According to r2SCAN+rVV10, YBi$_3$S$_6$ (R$\bar{3}$) (remark: with spin-orbit coupling) has an energy above the lowest-energy combination of other phases of 89 meV atom⁻¹.

At the r2SCAN meta-GGA level, Hf$_2$Ga$_2$N (P1) shows an energy above the lowest-energy combination of other phases of 64 meV atom⁻¹, a crystal binding energy relative to isolated atoms of 5.64 eV atom⁻¹ and a DOS at the Fermi level of 0.29 per eV per atom.